Computed values

formula & symmetry & system & functional & remark & calculated band gap [eV] & experiment \\
\hline
C7H7NO2S4 & P21/c & at 1 GPa & DD-RSH-CAM & - & 3.21 & - \\
calcium palladium oxide CaPdO3 & Cmcm & - & DD-RSH-CAM with spin-orbit coupling & - & 3.08 & - \\
ZnIn3Ga3Ge2 & P-62m & - & r²SCAN & - & 0.00 & - \\
Ta2Nb3VAsP5 & Cm & - & r²SCAN & - & 0.00 & - \\
copper manganese gallium selenide Cu2MnGaSe4 & I-4 & - & HSE06 & - & 0.00 & - \\
defect chalcopyrite zinc gallium selenide & - & at the r²SCAN equilibrium geometry & PBEsol with ACBN0's U's & - & 2.29 & band gap 2.2 eV (defect chalcopyrite, 298 K, approximate) \\
yttrium uranium nitride Y5UN6 & C2/m & - & HSE06 & - & 0.00 & - \\
cesium magnesium arsenide CsMgAs & P4/nmm & - & HSE06 & - & 1.80 & - \\
Pr2Pd2Pb intermetallic & P4/mbm & - & r²SCAN & 4f levels left out & 0.00 & - \\
silver zinc fluoride AgZnF3 & Pm-3m & - & RS-DDH & - & 5.12 & - \\
cesium silver protactinium selenide Cs2Ag2PaSe4 & C2/m & - & r2SCAN+rVV10 & - & 0.80 & - \\
C10H8BrN & P21/c & - & r2SCAN+rVV10 & - & 2.38 & - \\